DFT results

The (100) surface of La3SnSb2 (space group Immm) (9.0 Å film) was studied in r2SCAN+SOC, where its work function equals 3.7 eV.
A (101) slab of tetragonal PrB2C2 (space group P4/mbm, #127) was studied in r²SCAN, where its work function equals 2.4 eV.
Within r²SCAN, a (100) slab of monoclinic Ni4GeSi3 (space group Pm, #6) (terminated by half a plane of Ge, with Ni beneath) is found to have a work function of 4.8 eV.
A (101) slab of orthorhombic EuBi2S4 (space group Pnma, #62) (Bi-terminated, with S and 2 S beneath) was studied in r²SCAN, where its work function equals 3.8 eV.
A (100) slab of orthorhombic AuSn (space group Pnma, #62) (Sn-terminated, with Au beneath) was studied in r²SCAN, where its work function equals 4.3 eV.
Within HSE06, a (010) slab of monoclinic Sr3Mg2Al4 (space group C2/m, #12) (thickness t = 4.8 Å) is found to have a work function of 2.5 eV.
Within r2SCAN+rVV10, the (001) surface of AgMgSn2Te4 (space group P2/m) (ending in half a plane of AgSn over Te) is found to have a work function of 4.5 eV.
Within r²SCAN, a (10-10) slab of hexagonal LaPdIn (space group P-62m, #189) (La-terminated, with Pd beneath) is found to have a work function of 2.8 eV.
Within r²SCAN, a (001) slab of monoclinic Ba2Ir3O10 (space group C2/m, #12) (Ba-terminated, with BaO2 beneath) is found to have a work function of 3.1 eV.
A (211) slab of cubic Pt2Sn3Sb (space group Pn-3m, #224) was studied in r²SCAN, where its work function equals 4.3 eV.
Within r2SCAN+rVV10, a (010) slab of orthorhombic Y5PtBi2 (space group Pnma, #62) (Bi-terminated, with Y beneath) is found to have a work function of 3.7 eV.
Within HSE06, the (010) surface of TiRuSi (space group Pnma) (5.9 Å film) is found to have a work function of 4.6 eV.
Within r²SCAN, a (010) slab of orthorhombic Sc2CrIrO8 (space group Cmmm, #65) (terminated by 2 O, with Sc2CrIrO4 beneath) is found to have a work function of 6.5 eV.
The (0001) surface of CuNb2S4 (space group P3m1) (ending in S over Nb and S) was studied in r2SCAN+rVV10, where its work function equals 6.0 eV.
Within r²SCAN, a (31-1) slab of monoclinic CeCoGa (space group C2/m, #12) (spin-paired calculation) is found to have a work function of 3.3 eV.
Within HSE06, a (100) slab of tetragonal Ti2PtNi2 (space group P4/mbm, #127) (thickness t = 6.7 Å) is found to have a work function of 3.8 eV.